First-principles data

With DFT-r2SCAN, we obtain for Sr6AgAu5 (Cmmm) an E above hull of 59 meV/atom, an E_coh of 3.24 eV per atom, an electronic density of states at the Fermi level N(EF) of 0.72 per eV per atom, an unrenormalised electronic heat capacity coefficient of 20.3 mJ/(mol K²), a crystal density of 8.04 g/cm3 and a formation energy per atom including spin-orbit coupling of -0.671 eV per atom.

With r2SCAN+rVV10, we obtain for V7Te12 (C2/m, #12) an E above hull of 135 meV/atom, an E_coh of 3.83 eV per atom, an electronic density of states at the Fermi level N(EF) of 0.25 per eV per atom, an unrenormalised electronic heat capacity coefficient of 11.2 mJ/(mol K²), a crystal density of 6.56 g/cm3 and a formation energy per atom including spin-orbit coupling of -0.424 eV per atom.

Calculations on Mg8PtSi2 (C2/m) with DFT-r2SCAN yield an E above hull of 89 meV/atom, an E_coh of 2.86 eV per atom, an electronic density of states at the Fermi level N(EF) of 0.21 per eV per atom, an unrenormalised electronic heat capacity coefficient of 5.4 mJ/(mol K²), a crystal density of 3.49 g/cm3 and a formation energy per atom including spin-orbit coupling of -0.242 eV per atom.

With DFT-r2SCAN, we obtain for La3Ni2Pt2Ge4 (Immm) an E above hull of 9 meV/atom, an E_coh of 5.33 eV per atom, an electronic density of states at the Fermi level N(EF) of 0.75 per eV per atom, an unrenormalised electronic heat capacity coefficient of 19.4 mJ/(mol K²), a crystal density of 9.03 g/cm3 and a formation energy per atom including spin-orbit coupling of -0.962 eV per atom.

Calculations on Ba3ZnAl4 (Pmmn) with DFT-r2SCAN yield an E above hull of 18 meV/atom, an E_coh of 3.02 eV per atom, an electronic density of states at the Fermi level N(EF) of 0.43 per eV per atom, an unrenormalised electronic heat capacity coefficient of 8.00 mJ/(mol K²) and a crystal density of 3.86 g/cm3.

With DFT-r2SCAN, we obtain for La3Pt13B2 (P6/mmm, #191) an E above hull of 19 meV/atom, an E_coh of 6.30 eV per atom, an electronic density of states at the Fermi level N(EF) of 0.73 per eV per atom, an unrenormalised electronic heat capacity coefficient of 30.8 mJ/(mol K²), a crystal density of 15.76 g/cm3 and a formation energy per atom including spin-orbit coupling of -0.827 eV per atom.

Experiment gives CuInTe2 (I-42d) a cohesive energy of 2.78 eV per atom (mass spectrometry) and a formation enthalpy of -107.1 kJ/mol. Experiment gives CuInTe2 (chalcopyrite, I-42d) a density of 6.1 g/cm³. Calculations on CuInTe2 (copper indium ditelluride) (R3m, #160) with r2SCAN+rVV10 yield an E above hull of 50 meV/atom, an E_coh of 3.23 eV per atom, an electronic density of states at the Fermi level N(EF) of 0.07 per eV per atom, an unrenormalised electronic heat capacity coefficient of 0.72 mJ/(mol K²), a crystal density of 6.05 g/cm3 and a formation energy per atom including spin-orbit coupling of -0.277 eV per atom.

Calculations on Cr2Ni6Ir (Fmmm, #69) with DFT-r2SCAN yield an E above hull of 71 meV/atom, an E_coh of 4.65 eV per atom, an electronic density of states at the Fermi level N(EF) of 1.26 per eV per atom, an unrenormalised electronic heat capacity coefficient of 26.73 mJ/(mol K²), a crystal density of 10.47 g/cm3 and a formation energy per atom including spin-orbit coupling of 0.012 eV per atom.